compound; space group; system; method; median phonon mean free path for heat conduction [nm]; median v_g of heat-carrying phonons [km/s]; κ-weighted median phonon relaxation time [ps]
Na3Co(CO3)2Cl; Fd-3; at 300 K; r²SCAN+U; 21; 2.8; 4.3